Simulation summary

r2SCAN gives Fe5GeB2 (space group I4/mcm) a μ_Ge of -0.08 Bohr magnetons and a μ_B of -0.11 Bohr magnetons.
r2SCAN predicts that Fe2CoAl (space group Immm) has a μ_Fe of 2.70 Bohr magnetons, a μ_Co of 1.55 Bohr magnetons and a μ_Al of -0.11 Bohr magnetons.